Simulation summary

Formula	Space group	Method	Computed E_gap [eV]	measured
Ti2CAs	R3m	hybrid DFT (HSE06)	0.00	-
6H-AlN	P63mc	hybrid DFT (HSE06)	5.07	AlN (wurtzite, P63mc): band gap = 6.1 eV (0 K)
Ba₄P₂O	#139	hybrid DFT (HSE06)	1.28	-
LaPtAs	#109	WC	0.00	-